{"formula": "NpPt", "sg": "Cmcm", "xc": "DFT (r2SCAN)", "mean atoms-in-molecules (AIM) charge on Np [e]": 1.46, "mean atoms-in-molecules (AIM) charge on Pt [e]": -1.46}